Calculated properties

crystal & symmetry & functional & result \\
\hline
NiCu & C2/m & GGA-PBE & unit cell volume 90.90 Å³; number of formula units Z 4 \\
SnSc2Se2Te2 & Imm2 & GGA-PBEsol & conventional cell volume (Z = 2) 380.9 Å³ \\
SnGeSb4Te8 & Cm & GGA-PBEsol & unit cell volume 901.5 Å³; number of formula units Z 2 \\
ordered ZrIrAl1.5Ga0.5 & Cm & PET-OMat-S (machine-learned potential) & unit cell volume 274.0 Å³; number of atoms in the cell 16 \\
Ag6InSn & P4/mmm & DFT-LDA & cell volume V 138.4 Å³; number of atoms in the cell 8 \\
Cd4In2O7 & P63/mmc & r²SCAN & unit cell volume (26 atoms) 394.4 Å³; volume per atom 15.17 Å³ \\
cubic perovskite PTO & - & r²SCAN+rVV10 & conventional cell volume (5 atoms) 60.45 Å³ \\
TlGaSn2Se6 & P1 & r²SCAN & unit cell volume (10 atoms) 305.8 Å³ \\
Mg3Cd2Se5 & R-3m & r²SCAN & volume of the unit cell (hexagonal axes) 646.4 Å³; number of formula units Z 3; volume per atom 21.55 Å³ \\
MnPtSb & F-43m & r²SCAN & unit-cell volume (Z = 4) 240.2 Å³ \\
Ni3IrGe4 & Pm & r²SCAN+rVV10 & unit cell volume (Z = 1) 110.2 Å³ \\
Nb & Im-3m & GGA-PBEsol & volume of the conventional unit cell 34.98 Å³; number of atoms in the cell 2; volume per atom 17.49 Å³ \\
Cd3In2SiO8 & Cm & GGA-PBE & unit-cell volume 384.9 Å³; number of formula units Z 2 \\
SrZn2In & F-43m & HISS & unit cell volume (16 atoms) 373.6 Å³; volume per atom 23.35 Å³ \\
Ni3Pd3Sn2 & P21/m & PET-OMAD-S (machine-learned potential) & unit-cell volume (Z = 2) 226.6 Å³ \\
MoIrZn & P4mm & DFT-LDA & unit cell volume (Z = 2) 82.79 Å³ \\
C11H11NO2 & P21 & r²SCAN+rVV10 & unit cell volume (50 atoms) 439.0 Å³ \\
Li2TiO3 & C2/c & r²SCAN & unit-cell volume 206.0 Å³; number of formula units Z 4 \\
CdHg4Se2Te3 & C2/m & GGA-PBEsol & cell volume 510.1 Å³; number of atoms in the cell 20 \\
In6IrO12 & R-3 & r²SCAN+rVV10 & conventional cell volume (hexagonal axes, 57 atoms) 691.4 Å³ \\
Sr2Li2MgO2Se2 & I4/mmm & GGA-PBEsol & cell volume V (18 atoms) 306.6 Å³ \\
normal spinel magnesium orthotitanate & - & GGA-PBEsol & cell volume (56 atoms) 587.8 Å³ \\
Au2CuSn & R3m & HSE & volume of the unit cell (hexagonal axes) 229.6 Å³; number of atoms in the cell 12; volume per atom 19.13 Å³ \\
SrCaPBr & R3m & r²SCAN & volume of the unit cell (hexagonal axes, Z = 3) 354.8 Å³; volume per atom 29.56 Å³ \\